First-principles data

## PaFeSb in F-43m
r2SCAN meta-GGA results
unit-cell volume (12 atoms): 255.4 Å³
volume per atom: 21.28 Å³

## monoclinic In5AlP4Sb2 in Pm, monoclinic
BEEF-vdW results
unit-cell volume: 347.6 Å³
number of atoms in the cell: 12

## Ba2Pd3O5 in Cmmm
r2SCAN meta-GGA results
unit-cell volume (20 atoms): 320.1 Å³

## Li8TiO6 in P63cm
DFT (PBEsol) results
unit-cell volume (30 atoms): 284.1 Å³

## rhombohedral Sc8CO3S3 in R-3m, rhombohedral
r2SCAN meta-GGA results
unit-cell volume (hexagonal axes, 45 atoms): 669.6 Å³

## HfV2SiC4 in P3m1
PET-OMAD-S (machine-learned potential) results
unit-cell volume (Z = 1): 94.84 Å³

## tetragonal BaZn2Ga2 in I4/mmm, tetragonal
r2SCAN meta-GGA results
unit-cell volume (Z = 2): 220.2 Å³
volume per atom: 22.02 Å³

## Ti2MoPd in P4/mmm
EAM (force field) results
unit-cell volume (4 atoms): 66.61 Å³

## cubic iron in Fm-3m, cubic
DFT (PBE) results
remark: doubtful
unit-cell volume (4 atoms): 41.38 Å³

## Ti5MoSi2 in P-4m2
PET-OMat-S (machine-learned potential) results
unit-cell volume (Z = 1): 122.4 Å³
volume per atom: 15.30 Å³

## orthorhombic Ge4Si in Imma, orthorhombic
Tersoff (force field) results
unit-cell volume: 441.4 Å³
number of formula units Z: 4
volume per atom: 22.07 Å³

## cubic LiZrIrSn in P-43m, cubic
DFT (PBEsol) results
unit-cell volume (Z = 4): 269.0 Å³

## rhombohedral CaYPTe in R3m, rhombohedral
AM05+U results
unit-cell volume (hexagonal axes): 318.0 Å³
number of formula units Z: 3

## Al3O3(PO4) in R3m
r2SCAN meta-GGA results
unit-cell volume (hexagonal axes): 334.3 Å³
number of formula units Z: 3

## Sn2OF2 in C2/m
DFT-LDA results
unit-cell volume: 343.5 Å³
number of formula units Z: 4

## SrPd2ZnAl in I-4m2
DFT (PBEsol) results
unit-cell volume (Z = 2): 195.0 Å³

## rhombohedral Zr3SeS2 in R32, rhombohedral
GFN1-xTB (tight binding) results
unit-cell volume (hexagonal axes): 370.7 Å³
number of atoms in the cell: 18
volume per atom: 20.59 Å³

## MgHg2ZnTe4 in P3m1
r2SCAN+SOC results
unit-cell volume: 265.3 Å³
number of atoms in the cell: 8

## tetragonal GeCO4 in I-4, tetragonal
vdW-DF2 results
unit-cell volume (12 atoms): 140.8 Å³

## C10H10AuN2Te8 in P-1
rev-vdW-DF2 results
unit-cell volume: 1118 Å³
number of atoms in the cell: 62

## wurtzite cadmium oxide
PBE+D3(BJ) results
unit-cell volume: 65.79 Å³
number of formula units Z: 2

## monoclinic ZnPdO3 in C2/m, monoclinic
r2SCAN+rVV10 results
unit-cell volume: 884.0 Å³
number of formula units Z: 16

## monoclinic Cs2Ag2PaSe4 in C2/m, monoclinic
r2SCAN+rVV10 results
unit-cell volume (18 atoms): 538.4 Å³

## tetragonal Ta3W5 in P4/mmm, tetragonal
SCAN+rVV10 results
unit-cell volume (8 atoms): 129.5 Å³

## HfPd4Au4 in I4/mmm
r2SCAN meta-GGA results
unit-cell volume: 296.6 Å³
number of atoms in the cell: 18

## monoclinic ZnGaSnBi3 in C2, monoclinic
PET-OMat-S (machine-learned potential) results
unit-cell volume (12 atoms): 426.8 Å³

## ZrSnTe4 in Imma
DFT (PBEsol) results
unit-cell volume: 747.0 Å³
number of atoms in the cell: 24

## orthorhombic KNaTe in Pnma, orthorhombic
r2SCAN+rVV10 results
unit-cell volume (12 atoms): 398.4 Å³

## Bi2SnS4 in R-3m
HSE06+D3 results
unit-cell volume (hexagonal axes): 513.2 Å³
number of atoms in the cell: 21

## ZnCdP4 in Pc
SevenNet-0 (machine-learned potential) results
unit-cell volume: 264.1 Å³
number of formula units Z: 2
volume per atom: 22.01 Å³

## monoclinic SiS3 in Cm, monoclinic
r2SCAN+rVV10 results
unit-cell volume (32 atoms): 764.5 Å³

## trigonal RbCdInBr6 in P312, trigonal
DFT-LDA results
remark: doubtful: it relaxed to a cell whose proportions differ from the given one's by over 8%
unit-cell volume (Z = 1): 283.6 Å³